Calculated properties

Within r2SCAN meta-GGA, monoclinic As1 Rh4 Sb3 [#6] is found to have an electric field gradient (EFG) V<sub>zz</sub> at arsenic nuclei of 10.9 ×10²¹ V/m², an As-site field-gradient asymmetry parameter of 0.52, an absolute value of eQV_zz/h at the arsenic nucleus of 82.3 MHz and a highest As NQR frequency of 43.0 MHz. monoclinic Co2 Ni1 Te4 [#12] was studied in r2SCAN meta-GGA, where its elastic stiffness C44 equals 50.2 GPa, its elastic stiffness C55 equals 42.3 GPa, its elastic stiffness C66 equals 36.4 GPa, its elastic stiffness C15 equals -14.6 GPa, its elastic stiffness C25 equals 4.6 GPa and its elastic stiffness C35 equals -7.2 GPa. Within GFN1-xTB (tight binding), Al3Ga4P6As [R3m] is found to have a V/N of 22 Å³/atom. Y6CoSe5 [C2/m] was studied in r2SCAN meta-GGA, where its shear elastic modulus equals 43.5 GPa, its modulus of elasticity in tension equals 107 GPa, its Poisson ratio equals 0.23, its crystal density equals 5.63 g/cm3, its hydrostatic bulk modulus equals 66.8 GPa and its universal anisotropy factor A<sub>U</sub> equals 0.26. monoclinic Au2 Ba2 Pd1 Sr2 [#12] was studied in r2SCAN meta-GGA, where its elastic stiffness C11 equals 44.1 GPa, its elastic stiffness C12 equals 17.7 GPa, its elastic stiffness C13 equals 19.5 GPa, its elastic stiffness C22 equals 41.6 GPa, its elastic stiffness C23 equals 19.8 GPa and its elastic stiffness C33 equals 41.3 GPa. cubic P1 Pd1 Sc1 [#216] was studied in vdW-DF-cx, where its formation energy equals -1.1 eV atom⁻¹. Within WC, HfTiGe2O8 [I-4] (1 + 1 superlattice) (remark: doubtful) is found to have a hole effective mass (harmonic mean over directions) of 1.473 m0. Within r2SCAN meta-GGA, the (110) surface of UV2Al20 [Fd-3m] (ending in 2 Al over VAl) is found to have a work function of 4.1 eV.